Simulation summary

Q: What does r²SCAN and HSE06 give for NbMgF6 (space group C2/m)?
A: The highest polar longitudinal frequency is 696 cm-1.